Cu2PbO3 [Pmmn]; HSE06; volume of the conventional unit cell (12 atoms): 208.1 Å³
MoY2GdB7 [Cmcm]; PBE+U; cell volume V (Z = 4): 531.1 Å³
ZrHf2STe5 [Cm]; rev-vdW-DF2; unit cell volume (Z = 2): 521.2 Å³
Sn5Si3 [P3m1]; MACE-MPA-0 (machine-learned potential); unit-cell volume: 235.4 Å³; number of atoms in the cell: 8; volume per atom: 29.42 Å³
Sb3AsTe6 [P2_1/m]; r²SCANh; unit cell volume (Z = 2): 703.8 Å³
HfCuRbTe3 [P2_1/m]; HSE06; cell volume V: 387.8 Å³; number of atoms in the cell: 12
Au2V [Cmcm]; LDA; unit-cell volume: 182.3 Å³; number of formula units Z: 4
Ti4O [Cmce]; r²SCAN; conventional cell volume (20 atoms): 287.4 Å³; volume per atom: 14.37 Å³
Ir2CoFeTa2Mg2 [P-4m2]; r²SCAN; unit cell volume (8 atoms): 117.8 Å³
VAl2O5 [Cmcm]; r²SCAN; unit cell volume (32 atoms): 321.0 Å³
ZnAg2SiS2TeSe [P1]; HSE06; unit-cell volume (8 atoms): 191.1 Å³
W3TeS5 [C2/m]; r²SCAN+rVV10; volume of the conventional unit cell (Z = 4): 702.7 Å³